[r2SCAN+rVV10 shifted to the HSE06 gap] IrNbSe4 in Pmn21: index of refraction for a-polarized light (589 nm) = 4.46, nb(589 nm) = 4.04, refractive index nc at 589 nm = 3.56
[r²SCAN] AgSc6Zn3 in P21/m: E_form = -0.25 eV atom⁻¹
[vdW-DF-cx] AgAu5 in P4/mmm: density of states N(E) averaged over approximately EF ± 0.4 eV = 0.290 states/eV per atom
[r2SCAN+U] B2MnO6Zr in R-3: magnitude of CQ(Zr) = 19.8 MHz, highest zero-field quadrupole resonance frequency of the Zr nuclei = 5.95 MHz, electric field gradient (EFG) Vzz at boron nuclei = 2.73 ×10²¹ V/m², asymmetry parameter of the electric field gradient at B = 0.00, magnitude of CQ(B) = 2.68 MHz, highest zero-field quadrupole resonance frequency of the B nuclei = 1.34 MHz
[MACE-MPA-0 (machine-learned potential)] YInSe3 in P21/m: atomic volume = 32.1 Å3/atom
[r²SCAN] D03 Ta3W: K0 = 230 GPa
[r2SCAN+rVV10] RbHg2InTe4 in I222: theoretical Eg^dir (with SOC) = 1.35 eV
[r2SCAN+rVV10] BiCdSb in P1: imaginary part of the interband dielectric function at 0.5 eV = 96, imaginary part of the interband dielectric function at 0.75 eV = 63, imaginary part of the interband dielectric function at 1 eV = 54, imaginary part of the interband dielectric function at 1.25 eV = 51, imaginary part of the interband dielectric function at 1.5 eV = 44, imaginary part of the interband dielectric function at 2 eV = 23
[r²SCAN] Ti6NbIn3 in P21/m: Ti 3d orbital occupancy per atom = 2.9, occupied Ti 3d band centre relative to EF = -1.23 eV, Nb 4d orbital occupancy per atom = 4.5, occupied Nb 4d band centre relative to EF = -1.38 eV, In 5s orbital occupancy per atom = 1.2, occupied In 5s band centre relative to EF = -6.10 eV
[r²SCAN] CaSc3(BO3)4 in R32: ρλ product along the least favorable axis = 130 ×10⁻¹⁶ Ω m², spin polarisation of the current = -100 %
[r2SCAN+SOC] Ti2Sn in P63/mmc (remark: The undoped crystal's own electrons and holes change the coefficient by 10 μV/K or more up to 10²¹ per cm³ at 300 K, up to 10²¹ at 600 K and up to 10²¹ at 900 K, and the second set's often at heavier doping and lower temperature too. Those values hang on the overlap, and on giving electrons and holes the same relaxation time. HSE06 gives these bands no gap): intrinsic σ/τ along the a axis at 300 K = 23 ×10¹⁸ per Ω m s, intrinsic σ/τ along the a axis at 600 K = 35 ×10¹⁸ per Ω m s, intrinsic σ/τ along the a axis at 900 K = 49 ×10¹⁸ per Ω m s, undoped electrical conductivity over relaxation time along the c axis at 300 K = 80 ×10¹⁸ per Ω m s, undoped electrical conductivity over relaxation time along the c axis at 600 K = 120 ×10¹⁸ per Ω m s, undoped electrical conductivity over relaxation time along the c axis at 900 K = 150 ×10¹⁸ per Ω m s
[HISS] SrPt3Si2 in P6/mmm: theoretical band gap = 0.00 eV